First-principles data

[the RPA on the bulk modulus (on r²SCAN's orbitals)] BiScO4 (P2/c): bulk modulus by the RPA = 155.7 GPa
[the RPA on the bulk modulus (on r²SCAN's orbitals)] Zr2Ir6B (No. 225): bulk modulus by the RPA = 287 GPa